According to r2SCAN+rVV10, CaCd₂ZnTe₄ (space group I-4, No. 82) has a volume of the conventional unit cell of 559.7 Å³, a number of formula units Z of 2 and a volume per atom of 34.98 Å³. According to r2SCAN+rVV10, CsSb₄O₆Cl (space group P6/mmm, No. 191) has a conventional cell volume (12 atoms) of 271.7 Å³. At the HSE06+D3 level, InSeCl (indium selenide chloride) (space group P2₁/c, No. 14) shows a volume of the unit cell (Z = 4) of 306.6 Å³. According to DFT (PBEsol), TaV (space group Pm-3m, No. 221) has a unit cell volume of 30.71 Å³ and a number of atoms in the cell of 2. According to r2SCAN meta-GGA, ZrNbSb (space group Pnma, No. 62) has a volume of the unit cell of 251.5 Å³, a number of formula units Z of 4 and a volume per atom of 20.96 Å³. According to PET-OMat-S (machine-learned potential), C11b Cr₂Al (space group I4/mmm, No. 139) has a unit-cell volume (Z = 2) of 77.18 Å³. According to DFT (PBEsol), Zr₃Sc₅Fe₂Co₆ (space group C2, No. 5) (remark: doubtful: it relaxed to a cell whose proportions differ from the given one's by over 8%) has a conventional cell volume (Z = 2) of 475.7 Å³ and a volume per atom of 14.87 Å³. According to MACE-MPA-0 (machine-learned potential), CaSiO₂S (space group P4mm, No. 99) has a volume of the conventional unit cell of 68.88 Å³ and a number of formula units Z of 1. At the DFT (PBEsol) level, Al₃NAs₂ (space group Imm2, No. 44) shows a cell volume V of 213.2 Å³ and a number of atoms in the cell of 12. According to r2SCAN meta-GGA, Ag₂CuHF₆ (space group Pmn2₁, No. 31) has a cell volume V (Z = 2) of 260.8 Å³ and a volume per atom of 13.04 Å³. According to MS2, TaNiSi (space group F-43m, No. 216) has a cell volume V (Z = 4) of 177.1 Å³. According to r2SCAN meta-GGA, RuRh4 (space group R-3m) has a unit cell volume (hexagonal axes) of 205.1 Å³, a number of atoms in the cell of 15 and a volume per atom of 13.67 Å³. At the mBEEF level, Cs₂MgCdSbAs (space group I2₁2₁2₁, No. 24) shows a unit cell volume of 841.4 Å³ and a number of formula units Z of 4. At the r2SCAN meta-GGA level, Mg2Hf3Ta2N8H2 (space group P-3m1) shows a cell volume V (Z = 1) of 177.8 Å³. According to HSE06 hybrid DFT, AlNbO₄ (aluminum niobate) (space group Cm, No. 8) has a cell volume V (Z = 4) of 285.8 Å³. At the r2SCAN meta-GGA level, Nb₆In₃C₄ (space group P-6m2, No. 187) shows a conventional cell volume (13 atoms) of 196.2 Å³.